Tb2MgS4 (Pbam) by DFT-r2SCAN -> density 5.19 g/cm^3, decomposition energy ΔEd (compound minus competing phases) 47 meV/atom [experiment: Tb2MgS4 (MnY2S4 type): density 5.15 g/cm³ (X-ray)]
tetragonal Ra2SrUO6 (I4/m, no. 87) by DFT-r2SCAN -> density 8.07 g/cm^3, decomposition energy ΔEd (compound minus competing phases) -48 meV/atom, cohesive energy 6.01 eV atom⁻¹
Th4Mn6Ge4C3 (Pmmm) by DFT-r2SCAN -> density 8.69 g/cm^3, decomposition energy ΔEd (compound minus competing phases) 68 meV/atom, cohesive energy 5.27 eV atom⁻¹, DOS(EF) 0.30 per eV per atom
cubic Rb3CrF6 (Fm-3m, no. 225) by r2SCAN+U -> density 3.81 g/cm^3
monoclinic YBr4O(ClO2) (Pc, no. 7) by r2SCAN+rVV10 -> density 3.94 g/cm^3, cohesive energy 3.17 eV atom⁻¹
Be2SiF8 (P-3m1) by r2SCAN+rVV10 -> density 3.30 g/cm^3, cohesive energy 5.06 eV atom⁻¹
LiPbIrF6 (P312) by DFT-r2SCAN -> density 6.69 g/cm^3, decomposition energy ΔEd (compound minus competing phases) 38 meV/atom, cohesive energy 4.12 eV atom⁻¹
tetragonal BaAg2SiSe4 (I-42m, no. 121) by DFT-r2SCAN -> density 5.50 g/cm^3, decomposition energy ΔEd (compound minus competing phases) -14 meV/atom, cohesive energy 3.75 eV atom⁻¹ [experiment: density 5.631 g/cm³ (tetragonal, calculated from X-ray cell)]
cubic Ca3(BH4)3As (P-43m, no. 215) by DFT-r2SCAN -> density 1.91 g/cm^3, decomposition energy ΔEd (compound minus competing phases) -15 meV/atom, cohesive energy 3.48 eV atom⁻¹
monoclinic HfZrO2(TeO3)2 (P21, no. 4) by r2SCAN+D4 -> density 7.04 g/cm^3
orthorhombic PbYCl5 (P212121, no. 19) by r2SCAN+rVV10 -> density 4.16 g/cm^3, cohesive energy 4.16 eV atom⁻¹
bcc barium by DFT-r2SCAN -> density 3.51 g/cm^3, decomposition energy ΔEd (compound minus competing phases) 0 meV/atom [experiment: density 3.6 g/cm³ (298 K, from structural data)]